Calculated properties

Within r2SCAN meta-GGA, TcAlGe (space group I4mm) is found to have a unit cell volume of 84.66 Å³ and a number of atoms in the cell of 6.

Within r2SCAN meta-GGA, TiMnAs (space group P4/nmm) is found to have a unit cell volume (Z = 2) of 86.70 Å³.

Within PET-MAD-S 1.6 (machine-learned potential), SrMg2As2 (space group I4/mmm) is found to have a unit cell volume (10 atoms) of 243.5 Å³ and a volume per atom of 24.35 Å³.

NbVAu2 (space group P4/mmm) was studied in PET-OMat-S (machine-learned potential), where its unit cell volume (Z = 1) equals 66.82 Å³.